Y$_{2}$Ir$_{2}$Sn in C2/c by r2SCAN+rVV10 => volume of the conventional unit cell 426.2 Å³, number of formula units Z 4, volume per atom 21.31 Å³
Ba2ZrPbO6 in P4/mmm by GGA-PBEsol => volume of the conventional unit cell (Z = 1) 151.9 Å³
BaCu$_{2}$O$_{2}$ in I4$_{1}$/amd by r²SCAN => volume of the conventional unit cell (20 atoms) 329.8 Å³
Ho$_{3}$Mg$_{2}$Sb$_{4}$ in R$\bar{3}$m by r²SCAN => volume of the conventional unit cell (hexagonal axes, 27 atoms) 750.3 Å³
ordered Sn$_{0.5}$Si$_{0.5}$O$_{2}$ in Cmmm by r²SCAN => volume of the conventional unit cell (12 atoms) 118.6 Å³
U$_{2}$NBiSe$_{2}$ in P$\bar{4}$m2 by rVV10 => volume of the conventional unit cell (6 atoms) 139.0 Å³
Co$_{2}$FeNi$_{6}$ in P$\bar{1}$ by EAM (force field) => volume of the conventional unit cell 99.20 Å³, number of atoms in the cell 9
CaBr$_{2}$ in Pnma by r²SCAN => volume of the conventional unit cell 336.5 Å³, number of formula units Z 4
epsilon-MoO$_{3}$ by rev-vdW-DF2 => volume of the conventional unit cell (8 atoms) 103.0 Å³
SnTe in R$\bar{3}$m by SCAN+rVV10 => volume of the conventional unit cell (hexagonal axes) 400.1 Å³, number of formula units Z 6, volume per atom 33.34 Å³
V$_{2}$Se$_{5}$ in Pmmn by HSE06+D3 => volume of the conventional unit cell (Z = 2) 411.4 Å³, volume per atom 29.39 Å³
Mg$_{3}$HgSe$_{4}$ in P$\bar{4}$3m by GGA-PBEsol => volume of the conventional unit cell 214.4 Å³, number of formula units Z 1
CaMgSb$_{2}$ in I4/mmm by PET-OMAD-S (machine-learned potential) => volume of the conventional unit cell (16 atoms) 426.5 Å³, volume per atom 26.65 Å³
hcp Y by LDA => volume of the conventional unit cell 59.86 Å³, number of atoms in the cell 2, volume per atom 29.93 Å³
Ba4PIBr4 in Cm by r²SCAN => volume of the conventional unit cell 832.4 Å³, number of atoms in the cell 20, volume per atom 41.62 Å³
MgCd$_{5}$Se$_{4}$Te$_{2}$ in P31m by PET-OMat-S+D3(BJ) (machine-learned potential) => volume of the conventional unit cell (Z = 1) 361.1 Å³
Mo$_{3}$Ir in Pm$\bar{3}$n by r²SCAN => volume of the conventional unit cell 123.1 Å³, number of atoms in the cell 8
Be$_{3}$HgO$_{4}$ in I$\bar{4}$2m by PET-OMat-S (machine-learned potential) => volume of the conventional unit cell (Z = 2) 148.3 Å³
Sr$_{6}$Se$_{5}$S in C2/m by r2SCAN+rVV10 => volume of the conventional unit cell 716.6 Å³, number of atoms in the cell 24, volume per atom 29.86 Å³
Na$_{2}$AcYTe$_{2}$S$_{2}$ in P2/m by r²SCAN => volume of the conventional unit cell (8 atoms) 245.4 Å³
Hf$_{2}$HgN$_{2}$ in P4mm by GGA-PBEsol => volume of the conventional unit cell 89.99 Å³, number of formula units Z 1, volume per atom 18.00 Å³
MgPd$_{3}$ in Imm2 by r²SCAN => volume of the conventional unit cell (8 atoms) 121.9 Å³, volume per atom 15.24 Å³
USi$_{3}$ in Pm$\bar{3}$m by PET-OMat (a learned potential that was trained on PBE), at its own relaxed structure and not DFT's => volume of the conventional unit cell (4 atoms) 64.92 Å³
PtHg2 in P4/mmm by GGA-PBEsol => volume of the conventional unit cell (Z = 1) 65.34 Å³, volume per atom 21.78 Å³
Zr6CN5 in C2/m by r²SCAN => volume of the conventional unit cell 293.8 Å³, number of atoms in the cell 24, volume per atom 12.24 Å³
CsNiCl$_{3}$ in Pm$\bar{3}$m by r2SCAN+U+rVV10 => volume of the conventional unit cell 118.7 Å³, number of atoms in the cell 5
MnGa2Sn6 in P-62m by AM05 (remark: not the ground state) => volume of the conventional unit cell (Z = 1) 200.4 Å³
K$_{4}$PtP$_{2}$ in R$\bar{3}$m by GGA-PBEsol => volume of the conventional unit cell (hexagonal axes) 690.2 Å³, number of atoms in the cell 21
AuNiO2 in C2/c by CHGNet 0.3.0 (machine-learned potential) => volume of the conventional unit cell 194.4 Å³, number of atoms in the cell 16, volume per atom 12.15 Å³
Li$_{2}$CuP in F$\bar{4}$3m by r2SCAN+rVV10 => volume of the conventional unit cell (Z = 4) 187.7 Å³, volume per atom 11.73 Å³
NiCu$_{5}$ in C2/m by LDA => volume of the conventional unit cell 129.1 Å³, number of formula units Z 2, volume per atom 10.76 Å³
Ca$_{2}$ZrTiO$_{6}$ in P4/mmm by rigid-ion Morse (force field) => volume of the conventional unit cell (10 atoms) 128.4 Å³